Calculated properties

| formula | space group | theory | computed energy gap [eV] |
|---|---|---|---|
| C6H8In2O4 | P-1, triclinic | rVV10 | 3.01 |